TiSi (001)/Nb3Sn (111) interface / r²SCAN+rVV10 / work of separation per unit area 3.58 J m⁻² / minimum atom–atom distance between film and substrate 2.46 Å / contact potential 0.25 eV